DFT results

Y₃NO₃ in R-3m, No. 166
functional: PBEsol
unit cell volume (hexagonal axes, Z = 6): 647.4 Å³

SrCaNCl in R3m, No. 160
functional: PET-MAD-S 1.6 (machine-learned potential)
unit cell volume (hexagonal axes): 252.7 Å³
number of formula units Z: 3

Mo₂Pd in P2₁/m, No. 11
functional: PBEsol
unit-cell volume: 89.82 Å³
number of formula units Z: 2

Sc2CdSe4 in Fd-3m
functional: LDA
unit cell volume (56 atoms): 1357 Å³

Cu₅ZnPt₂O₈ in Immm, No. 71
functional: r2SCAN+U
unit cell volume (32 atoms): 366.7 Å³
volume per atom: 11.46 Å³

Sc₂PdSi₂ in C2/m, No. 12
functional: HSE06
unit cell volume (Z = 4): 344.4 Å³

LuSc₃Os₈ in P3m1, No. 156
functional: PBEsol
unit cell volume (Z = 1): 197.6 Å³

Sr3Nb2TiO9 in P-3m1
functional: MACE-MPA-0 (machine-learned potential)
conventional cell volume (15 atoms): 197.5 Å³
volume per atom: 13.17 Å³

CsB₃O₅ in P2₁2₁2₁, No. 19
functional: revTPSS
unit cell volume: 508.7 Å³
number of atoms in the cell: 36
volume per atom: 14.13 Å³

CuHg₂AlTe₄ in Pmn2₁, No. 31
functional: r2SCAN
cell volume V: 498.9 Å³
number of atoms in the cell: 16
volume per atom: 31.18 Å³

CoNi8Rh4 in C2/m
functional: r2SCAN
unit cell volume: 305.8 Å³
number of atoms in the cell: 26

InBi₂ in P6/mmm, No. 191
functional: PET-OMAD-S (machine-learned potential)
cell volume V: 89.68 Å³
number of atoms in the cell: 3

Ti₇Cr₆ in R-3m, No. 166
functional: r2SCAN
volume of the unit cell (hexagonal axes, Z = 3): 555.0 Å³

NaSr₃TaO₆ in R-3c, No. 167
functional: r2SCAN
unit cell volume (hexagonal axes): 961.0 Å³
number of formula units Z: 6
volume per atom: 14.56 Å³

NiCu₂Zn in P4/mmm, No. 123
functional: PBE
unit cell volume (Z = 1): 48.21 Å³
volume per atom: 12.05 Å³

VMnFeZn in F-43m, No. 216
functional: r2SCAN
remark: doubtful
volume of the unit cell (Z = 4): 214.1 Å³